Computed values

We ran r²SCAN on Ca2MgSn [Fm-3m] and found that its unit cell volume is 454.4 Å³, its number of formula units Z is 4 and its volume per atom is 28.40 Å³.

When orthorhombic BaCu2Se2 is calculated with HSE06+D3, the unit cell volume is 412.0 Å³, the number of atoms in the cell is 20 and the volume per atom is 20.60 Å³.